First-principles data

1. Rb3Au7 (Cmmm), electrons in the conduction band: r²SCAN + SOC (remark: The undoped crystal's own electrons and holes change the coefficient by 10 μV/K or more up to 10²¹ per cm³ at 300 K, up to 10²¹ at 600 K and up to 10²¹ at 900 K, and the second set's often at heavier doping and lower temperature too. Those values hang on the overlap, and on giving electrons and holes the same relaxation time. r2SCAN can close a real gap. HSE06 gives these bands no gap) peak relaxation-time-normalized power factor at room temperature 0.078 ×10¹⁰ W/(m K² s), peak relaxation-time-normalized power factor at 600 K 0.15 ×10¹⁰ W/(m K² s), peak relaxation-time-normalized power factor at 900 K 0.065 ×10¹⁰ W/(m K² s)
2. LaZrIr (P4/nmm): r²SCAN, with independent particles thin-film extinction coefficient (k) at λ = 365 nm 2.43, index of refraction of the film at 365 nm 2.72
3. Au2MgSiSe2Te2 (C2): TASK calculated minimum direct energy gap 2.485 eV
4. CeNi(BO3)2 (R-3): r²SCAN+U shifted to the HSE06 gap ordinary-ray index of refraction at a wavelength of 589 nm 2.15, n (E ∥ c, λ = 589 nm) 2.07
5. HfPt2S2Se4 (P3m1): r²SCAN+D3(BJ) min. optical phonon freq. at Γ (imag. as negative) 21.29 cm⁻¹
6. Pb2BrClF2(110) surface (P4mm): r²SCAN+rVV10 (remark: a learned potential puts a cut that couldn't be used 0.19 J/m² lower) surface semilocal EA 3.45 eV, surface semilocal ionization energy 6.83 eV
7. La3BeInS7 (P63), at 300 K: r2SCAN meta-GGA lattice contribution to the thermal conductivity along a within one grain of size 100 nm 1.0 W m⁻¹ K⁻¹, lattice thermal conductivity along the b axis within a single 100 nm grain 1.0 W m⁻¹ K⁻¹, intragrain lattice thermal conductivity along c for a grain size of 100 nm 1.7 W m⁻¹ K⁻¹
8. La2Pd2PNO2 (P4mm): r2SCAN meta-GGA (remark: doubtful: this method may have relaxed the cell to another structure than the given one) formation energy from the elements -1.7 eV atom⁻¹
9. TiGa7 (Fm-3m), at the lattice parameters of TiAl7: HSE06 hybrid DFT density of states N(E) averaged over approximately E_F ± 0.2 eV 0.443 states/eV per atom
10. Ca2ScPuN4 (P2/m): r2SCAN meta-GGA cell volume per atom 14 Å³/atom
11. AgIn3Sb2Se2 (P-4m2): r²SCAN+rVV10 formation energy from the elements -0.3 eV atom⁻¹
12. BaCaMg2Sn2 (P-3m1): r2SCAN meta-GGA compression modulus 37 GPa
13. La7ScAl8O24 (Pm-3m): r2SCAN meta-GGA E_above_hull 65 meV/atom, cohesive energy of the solid 6.76 eV atom⁻¹, mass density 6.28 g/cm3
14. Sc5Zr3N8 (R-3m): r2SCAN meta-GGA cell volume per atom 12 Å³/atom
15. C38H20N4O2 (P-1): r²SCAN+rVV10 shifted to the HSE06 gap refractive index n (λ → ∞) 2.29, high-frequency dielectric constant 5.27, long-wavelength birefringence 0.987, 589 nm birefringence 1.649, absorption threshold for vertical transitions at α = 1 μm⁻¹ 1.31 eV, calculated optical absorption onset relative to E_g 0.02 eV
16. Ir3ZnIn2 (P4/mmm): r2SCAN meta-GGA optical reflectivity R at 450 nm 47 %, optical reflectivity R at 550 nm 50 %, optical reflectivity R at 633 nm 53 %, optical reflectivity R at 650 nm 53 %
17. ZnGaAsS (R3m): r2SCAN meta-GGA position of the strongest infrared absorption line 241 cm⁻¹, IR intensity of the strongest mode 375 km/mol per formula unit, volume-normalised total infrared band strength 12.51 km/mol per Å³, ratio of strongest-line to total infrared intensity (I_max/I_tot) 35 %, highest Γ-point phonon frequency without LO–TO splitting 308 cm⁻¹
18. Zn2SnSe4 (I-4), T = 600 K: r²SCAN+rVV10 a-axis phonon thermal conductivity κ_ph 3.0 W m⁻¹ K⁻¹, lattice thermal conductivity along [010] 3.0 W m⁻¹ K⁻¹, κ_L along c 2.8 W m⁻¹ K⁻¹
19. CrMoO4 (C2/c): r²SCAN+U magnetic moment 0.7 μB/atom
20. cubic PbSe(110) on a cubic Rb2S(110) substrate: r²SCAN+rVV10 with HSE06 band edges hole barrier from PbSe into Rb2S 1.32 eV
21. Y2Pd2Pt4P (I4/mmm): r2SCAN meta-GGA mass density 12.6 g/cm3
22. Rb2BaCdAs2 (Pmc2_1): r²SCAN+rVV10 shifted to the HSE06 gap calculated optical absorption onset relative to E_g 0.12 eV, absorption threshold for vertical transitions at α = 10 μm⁻¹ 2.06 eV, optical absorption coefficient for vertical transitions at a wavelength of 589 nm 12 per μm, limiting efficiency of a 0.5-micrometre-thick solar cell based on the direct absorption spectrum 22.8 %
23. ScPt2Zn2 (P21/m): r2SCAN meta-GGA DOS(E_F) 0.38 per eV per atom
24. beta-Si3N4 (P63/m), Ge on Si's site next to Mg on Si's site: HSE06 hybrid DFT (remark: Ge_Si–Mg_Si(-4) has rearranged away from the named sites; some electrons of Ge_Si–Mg_Si(-4) may be the host's own; Ge_Si–Mg_Si(-4) may not be converged) metastable (3-/4-) CTL above the VBM 4.25 eV, metastable (3-/4-) CTL below the CBM 1.52 eV
25. Tl3US4 (Cmmm): r²SCAN+rVV10 compression modulus 38 GPa
26. PdIBr4 (P-1): HSE06 hybrid DFT calculated bandgap 1.2 eV
27. Fe2PdPt (Cmmm): r2SCAN meta-GGA lightness (L*) 82, a* (CIELAB colour) -1, colour coordinate b* 3, chroma in the CIE L*a*b* colour space 3
28. Al4CO4 (Cmc2_1), uniaxial strain ε = -1% along [010]: DFT (PBEsol) min. optical phonon freq. at Γ (imag. as negative) 151.6 cm⁻¹, mean electronic dielectric constant ε_∞ 3.366, n_avg (long-wavelength limit, mean over directions) 1.835 [expt.: unstrained Al4CO4 (orthorhombic): refractive index = 2.01 (at 589 nm, greatest principal value)]
29. LaIrF6 (Fm-3m): r2SCAN meta-GGA (remark: has imaginary modes) maximum polar LO phonon wavenumber 606 cm⁻¹
30. BaGaAlO4 (C2): r2SCAN meta-GGA average on-site force constant of Ba 88 N/m, average on-site force constant of Ga 395 N/m, average on-site force constant of Al 464 N/m, average on-site force constant of O 247 N/m
31. Ba2GeSb4S10 (P4_2/mbc): r²SCAN+rVV10 shear modulus G 18.6 GPa, Young's modulus of elasticity 45.1 GPa, Poisson ratio 0.21, mass density 4.36 g/cm3, bulk modulus B 26.1 GPa, A_U 0.05 [expt.: Ba2GeSb4S10 (tetragonal): density = 4.395 g/cm³ (calculated from X-ray cell)]
32. Ba2TbWO6 (C2/m): r²SCAN+U shifted to the HSE06 gap (remark: 4f levels left out) calculated optical absorption onset relative to E_g 1.69 eV, absorption threshold for vertical transitions at α = 10 μm⁻¹ 2.65 eV, optical absorption coefficient for vertical transitions at a wavelength of 589 nm 0.29 per μm, limiting efficiency of a 0.5-micrometre-thick solar cell based on the direct absorption spectrum 8.2 %